Simulation summary

orthorhombic B₂CoReW [Imm2, no. 44] by r²SCAN → mean atomic volume 10 Å³ per atom
CdGa2SnAs4 [I-42m] by r2SCAN+rVV10 → mean atomic volume 25 Å³ per atom
rhombohedral Se₃SiTe₄Y₈ [R3̄m, no. 166] by r2SCAN+rVV10 → mean atomic volume 27 Å³ per atom
orthorhombic CuHf₄Pd [Cmmm, no. 65] by r²SCAN → mean atomic volume 19 Å³ per atom